First-principles data

Formula & Space group & Case & Method & Remark & Result \\
\hline
ZrHf$_{3}$S$_{8}$ & #166 & at T = 300 K & r2SCAN+rVV10 & - & median speed of heat-carrying phonons along the lowest-κ direction 1.5 km/s; median τ$_{ph}$ (heat carriers, lowest-κ direction) 48 ps \\
NiPt$_{2}$PdGe$_{2}$ & #156 & P = 1.5 GPa & N12 & - & density of states within about 0.2 eV of the Fermi energy 0.423 states/eV per atom \\
Cs2KGdF6 & I4/m & - & r2SCAN shifted to the HSE06 gap & - & zero-frequency electronic refractive index 1.47; high-frequency dielectric constant 2.16; 589 nm refractive index 1.48; Δn(λ → ∞) 0.001; Δn at 589 nm 0.001; Abbe number (ν$_{d}$) 92 \\
monoclinic gallium(III) oxide & - & silicon-lithium pair (Si$_{\mathrm{Ga}}$–Li$_{\mathrm{Ga}}$) & HSE06 hybrid DFT & - & complex binding energy (Fermi level at the host's own trapped hole's level, isolated defects minus complex) -0.35 eV; complex binding energy (Fermi energy at mid-gap, isolated defects minus complex) 0.97 eV; complex binding energy (Fermi energy at the conduction band edge, isolated defects minus complex) 0.97 eV; complex binding energy (neutral pair from neutral constituents, isolated defects minus complex) 3.53 eV \\
PdNi$_{4}$Mn & #216 & - & r2SCAN meta-GGA & - & calculated electronic band gap 0.00 eV \\
La2Pd4Pt2Ga & C2/m & - & rMS-RPBEl & doubtful: it includes the strain energy of another functional's geometry & formation energy -0.87 eV/atom \\
L21 ZnNi$_{2}$Ge & - & - & r2SCAN meta-GGA & - & mass density 8.99 g/cm^3; decomposition energy ΔE$_{d}$ (compound minus competing phases) 49 meV/atom; E$_{coh}$ 3.87 eV/atom; DOS(E$_{F}$) 0.44 per eV per atom \\
Zn$_{6}$Au$_{12}$Mg & #148 & - & r2SCAN meta-GGA & - & bare plasma frequency ω$_{pl}$ 6.60 eV; square root of the mean-square Fermi velocity 10.1 ×10⁵ m/s; electrical resistivity times electron MFP 11.9 ×10⁻¹⁶ Ω m²; lowest free-carrier plasma energy 6.27 eV; maximum plasma frequency 7.23 eV; resistivity × MFP along the best axis 9.94 ×10⁻¹⁶ Ω m² \\
AgPd$_{6}$Mo$_{2}$ & #187 & - & r2SCAN meta-GGA & - & imaginary part of the interband dielectric function at 3 eV 16; imaginary part of the interband dielectric function at 5 eV 7.4 \\
zinc nitride & #206 & - & r2SCAN meta-GGA & - & electron occupation of the 3d subshell per zinc atom 10; normalized first moment of the occupied Zn 3d projected density of states about the VBM -6.35 eV; electron occupation of the 2p subshell per nitrogen atom 4.9; normalized first moment of the occupied N 2p projected density of states about the VBM -3.28 eV \\
niobium pentoxide (111) covered by silver(001) & - & - & r2SCAN+rVV10 & this method failed a lab check: a work of adhesion's change between two substrates & interface separation energy 0.730 J/m^2; adhesion energy W$_{ad}$ (capped at twice the metal's surface energy) 0.729 J/m^2; Young contact angle θ$_{Y}$ 116 degrees \\
Pd$_{2}$La$_{3}$Ge$_{7}$ & #10 & - & r2SCAN meta-GGA & - & imaginary part of the interband dielectric function at 0.5 eV 69; imaginary part of the interband dielectric function at 0.75 eV 44; imaginary part of the interband dielectric function at 1 eV 39; imaginary part of the interband dielectric function at 1.25 eV 34; imaginary part of the interband dielectric function at 1.5 eV 31; imaginary part of the interband dielectric function at 2 eV 23 \\
cerium disilicide & #141 & - & r2SCAN meta-GGA & metallic, and in good metals electrons carry most of the heat & bulk-to-shear modulus ratio 2.12; longitudinal elastic wave velocity (v$_{l}$) 4.94 km/s; speed of sound (transverse waves) 2.66 km/s; v$_{m}$ 2.97 km/s; Debye temperature θ$_{D}$ 324 K; minimum lattice thermal conductivity 0.77 W/mK \\
α-quartz silica & #154 & potassium-carbon pair (K$_{\mathrm{i}}$–C$_{\mathrm{Si}}$) & PBE0 & the host may rearrange around C_Si–K_i(-1) & E(−/0) - E$_{VBM}$ 6.23 eV \\
Co$_{4}$Zr$_{3}$Si$_{4}$ & #71 & - & r2SCAN meta-GGA & the magnetic order is undecided & highest magnetic moment on any atom 0.99 μB; magnetization 0.14 T; magnitude of the spin polarisation of the Fermi-level density of states 22 %; energy change from FM to the most stable non-FM ordering 2 meV per magnetic atom \\
Pt$_{4}$MnLa$_{2}$Ge$_{3}$ & #115 & - & r2SCAN meta-GGA & - & electron occupation of the 5d subshell per platinum atom 9.0; platinum 5d band centre (filled states only, Fermi level at zero) -3.82 eV; electron occupation of the 4s subshell per germanium atom 1.4; germanium 4s band centre (filled states only, Fermi level at zero) -9.24 eV; electron occupation of the 4p subshell per germanium atom 2.9; germanium 4p band centre (filled states only, Fermi level at zero) -3.70 eV \\